{"compound": "Pt2LaZn", "space_group": "P4/mmm", "method": "PW91", "volume of the conventional unit cell [Å³]": 78.64, "number of atoms in the cell": 4}
{"compound": "LaTaN₂O", "space_group": "#69", "method": "PBEsol", "conventional cell volume [Å³]": 516.9, "number of formula units Z": 8}
{"compound": "Ti₆InPb", "space_group": "#200", "method": "PBEsol", "cell volume [Å³]": 140.9, "number of formula units Z": 1}
{"compound": "SnMo₃S₆Te₂", "space_group": "#156", "method": "r2SCAN+D3(BJ)", "unit-cell volume [Å³]": 248.0, "number of formula units Z": 1}
{"compound": "brookite TiO₂", "space_group": "#61", "method": "MACE-MPA-0 (machine-learned potential)", "volume of the unit cell (24 atoms) [Å³]": 265.8}
{"compound": "In2AlGaO6", "space_group": "R3", "method": "MACE-MPA-0 (machine-learned potential)", "volume of the conventional unit cell (hexagonal axes) [Å³]": 329.8, "number of formula units Z": 3}
{"compound": "RbLuF4", "space_group": "P-3m1", "method": "HSE06", "cell volume (12 atoms) [Å³]": 201.6}
{"compound": "Pb₃ZrTi₂O₉", "space_group": "#6", "method": "PBEsol", "cell volume V (Z = 1) [Å³]": 197.6, "volume per atom [Å³]": 13.18}
{"compound": "Mg₂CdP₂", "space_group": "#164", "method": "r2SCAN", "cell volume V (Z = 2) [Å³]": 199.9}
{"compound": "Ge₇SiF₃₂", "space_group": "#217", "method": "optB86b-vdW", "cell volume [Å³]": 1290, "number of formula units Z": 2, "volume per atom [Å³]": 16.12}
{"compound": "K5AgI4", "space_group": "I4/m", "method": "r2SCAN", "cell volume [Å³]": 884.6, "number of formula units Z": 2}
{"compound": "Cs₃TlF₄", "space_group": "#160", "method": "optB88-vdW", "unit cell volume (hexagonal axes) [Å³]": 602.1, "number of atoms in the cell": 24, "volume per atom [Å³]": 25.09}
{"compound": "La₂YAl₃O₉", "space_group": "#164", "method": "r2SCAN+D3(BJ)-ATM", "unit-cell volume (15 atoms) [Å³]": 157.6}
{"compound": "wurtz-kesterite Li₂ZnSnSe₄", "method": "HSE06+D3", "unit cell volume [Å³]": 374.7, "number of formula units Z": 2}
{"compound": "YTaN2O", "space_group": "Fmmm", "method": "PBEsol", "unit cell volume (40 atoms) [Å³]": 484.3, "volume per atom [Å³]": 12.11}
{"compound": "K2AgAlCl6", "space_group": "Fm-3m", "method": "PET-MAD-S 1.6+D3(BJ) (machine-learned potential)", "unit cell volume [Å³]": 992.4, "number of atoms in the cell": 40, "volume per atom [Å³]": 24.81}
{"compound": "In₃Al₂AsSb₄", "space_group": "#160", "method": "PET-OMat-S (machine-learned potential)", "unit cell volume (hexagonal axes, 30 atoms) [Å³]": 975.2, "volume per atom [Å³]": 32.51}
{"compound": "AgScSnTe₃", "space_group": "#11", "method": "r2SCAN+rVV10", "cell volume V [Å³]": 335.3, "number of formula units Z": 2, "volume per atom [Å³]": 27.94}
{"compound": "Ga₅PAs₄", "space_group": "#160", "method": "PBE", "volume of the unit cell (hexagonal axes) [Å³]": 693.4, "number of formula units Z": 3, "volume per atom [Å³]": 23.11}
{"compound": "TaCoP", "space_group": "Pnma", "method": "r2SCAN", "unit cell volume (Z = 4) [Å³]": 149.8}
{"compound": "SnGeF4", "space_group": "P21", "method": "optB86b-vdW", "cell volume V [Å³]": 198.8, "number of formula units Z": 2}
{"compound": "Ga₆P₄SbAs", "space_group": "#6", "method": "GFN1-xTB (tight binding)", "unit-cell volume (12 atoms) [Å³]": 284.1, "volume per atom [Å³]": 23.67}
{"compound": "Y₃Cu₂Ga₉", "space_group": "#71", "method": "r2SCAN", "cell volume [Å³]": 498.1, "number of formula units Z": 2}
{"compound": "TiZr₂O₆", "space_group": "#71", "method": "SevenNet-l3i5 (machine-learned potential)", "unit-cell volume [Å³]": 192.8, "number of formula units Z": 2}
{"compound": "Hg₃ZnS₃Se", "space_group": "#6", "method": "CAM-B3LYP+SOC", "cell volume [Å³]": 201.3, "number of formula units Z": 1}
{"compound": "PbHfSi₃O₉", "space_group": "#188", "method": "SevenNet-0 (machine-learned potential)", "cell volume [Å³]": 395.0, "number of atoms in the cell": 28}
{"compound": "Mo₃C₂", "space_group": "#63", "method": "r2SCAN", "unit-cell volume [Å³]": 226.4, "number of atoms in the cell": 20}
{"compound": "Li₂Ba₂PBi", "space_group": "#187", "method": "PBEsol", "unit-cell volume [Å³]": 169.9, "number of formula units Z": 1}
{"compound": "PbZnSe2", "space_group": "P63mc", "method": "r2SCAN+rVV10", "unit cell volume [Å³]": 214.5, "number of atoms in the cell": 8, "volume per atom [Å³]": 26.81}
{"compound": "ZnSiO₃", "space_group": "#160", "method": "PBE+D3(BJ)", "unit cell volume (hexagonal axes) [Å³]": 158.5, "number of atoms in the cell": 15}
{"compound": "YScAl₄N₆", "space_group": "#6", "method": "PBE", "cell volume [Å³]": 129.1, "number of atoms in the cell": 12}
{"compound": "Pd3S2", "space_group": "R32", "method": "r2SCAN", "unit cell volume (hexagonal axes, 15 atoms) [Å³]": 257.7, "volume per atom [Å³]": 17.18}